Calculated properties

AgPt<sub>3</sub> (Pm-3m, cubic) by BLYP → unit cell volume 68.27 Å³, number of atoms in the cell 4, volume per atom 17.07 Å³
O<sub>6</sub>RhSr<sub>2</sub>Ta (I4/m, tetragonal) by r2SCAN+rVV10 → unit cell volume 248.0 Å³, number of atoms in the cell 20
AsPSr<sub>2</sub>Zn (Cmc2<sub>1</sub>, orthorhombic) by DFT (r2SCAN) → unit cell volume 525.1 Å³, number of formula units Z 4, volume per atom 26.26 Å³
Si<sub>2</sub>Te (Pmmn, orthorhombic) by r2SCAN+rVV10 → unit cell volume 150.8 Å³, number of atoms in the cell 6, volume per atom 25.14 Å³
CuHfZn<sub>2</sub> (Cmcm, orthorhombic) by DFT (r2SCAN) → unit cell volume 241.3 Å³, number of formula units Z 4
ordered CaS<sub>0.25</sub>Se<sub>0.75</sub> (P4/mmm, tetragonal) by PET-OMAD-S (machine-learned potential) → unit cell volume (8 atoms) 196.1 Å³, volume per atom 24.52 Å³
HgBiSb (P3m1) by r2SCAN+rVV10 → unit cell volume 91.07 Å³, number of atoms in the cell 3
K<sub>5</sub>NbP<sub>4</sub>Sr (Cc, monoclinic) by r2SCAN+rVV10 → unit cell volume 1353 Å³, number of formula units Z 4
AlClS (R3m, rhombohedral) by r2SCAN+D3(BJ) → unit cell volume (hexagonal axes) 206.5 Å³, number of formula units Z 3
N<sub>2</sub>ScTi (P4mm, tetragonal) by DFT-PBE → unit cell volume (Z = 3) 125.4 Å³
GaO<sub>3</sub>Sc (R3m, rhombohedral) by LAK → unit cell volume (hexagonal axes) 178.9 Å³, number of formula units Z 3
Cl<sub>4</sub>Cs<sub>3</sub>Fr<sub>3</sub>H<sub>2</sub> (C2/m, monoclinic) by DFT-PBEsol → unit cell volume 933.9 Å³, number of formula units Z 2
Cs2Rb2Ge4Ta2O15 (C2) by DFT-PBEsol → unit cell volume 860.5 Å³, number of formula units Z 2
InLiPdTh (F-43m, cubic) by DFT (r2SCAN) → unit cell volume (Z = 4) 331.2 Å³
LiGdCu2Sb2 (P-3m1) by DFT (r2SCAN) → unit cell volume (6 atoms) 118.5 Å³, volume per atom 19.75 Å³
ruthenium trioxide (RuO<sub>3</sub>) (P2<sub>1</sub>/c, monoclinic) by r2SCAN+rVV10 → unit cell volume 171.5 Å³, number of formula units Z 4, volume per atom 10.72 Å³
CaMo<sub>6</sub>S<sub>8</sub> (R-3, rhombohedral) by PET-OMat-S (machine-learned potential) → unit cell volume (hexagonal axes, Z = 3) 843.3 Å³
GeInLa<sub>2</sub> (Amm2, orthorhombic) by r2SCAN+SOC → unit cell volume (Z = 2) 239.9 Å³, volume per atom 29.99 Å³
Cs<sub>2</sub>ScSe<sub>4</sub>Y (P-3m1, trigonal) by hybrid DFT (HSE06) → unit cell volume 246.4 Å³, number of formula units Z 1
γ′-Fe<sub>3</sub>NPd by RPBE → unit cell volume (5 atoms) 59.97 Å³, volume per atom 11.99 Å³
NbPdGe (P-6m2) by DFT (r2SCAN) → unit cell volume 47.40 Å³, number of atoms in the cell 3
BaGaNi (P6<sub>3</sub>/mmc, hexagonal) by DFT-PBEsol → unit cell volume (6 atoms) 144.6 Å³
NZr<sub>2</sub> (P4<sub>2</sub>/mnm, tetragonal) by DFT-PBE → unit cell volume (6 atoms) 98.43 Å³
Cr2CoNi3 (P2/c) by DFT (r2SCAN) → unit cell volume (Z = 2) 136.0 Å³, volume per atom 11.33 Å³
BrHLu (R-3m, rhombohedral) by r2SCAN+rVV10 → unit cell volume (hexagonal axes) 333.7 Å³, number of formula units Z 6
Hf<sub>3</sub>O<sub>8</sub>Ti (Pm-3m, cubic) by r2SCAN+rVV10 → unit cell volume 123.0 Å³, number of formula units Z 1, volume per atom 10.25 Å³
CrHO<sub>2</sub> (Cmcm, orthorhombic) by DFT (LDA) → unit cell volume (Z = 4) 129.8 Å³
B<sub>6</sub>FeRe<sub>13</sub> (P3m1, trigonal) by DFT-PBE → unit cell volume 238.4 Å³, number of atoms in the cell 20
Mg<sub>3</sub>SeTe<sub>2</sub> (P3m1, trigonal) by PET-OMAD-S+D3(BJ) (machine-learned potential) → unit cell volume (12 atoms) 355.6 Å³, volume per atom 29.63 Å³
Cu<sub>2</sub>Na<sub>2</sub>O<sub>4</sub>Zr (C2/m, monoclinic) by DFT (r2SCAN) → unit cell volume (Z = 2) 232.8 Å³
AlGa<sub>2</sub>InS<sub>6</sub> (R3, rhombohedral) by DFT-PBEsol → unit cell volume (hexagonal axes) 570.7 Å³, number of formula units Z 3
Cu<sub>3</sub>Ir (Pmmm, orthorhombic) by AM05 → unit cell volume 48.73 Å³, number of atoms in the cell 4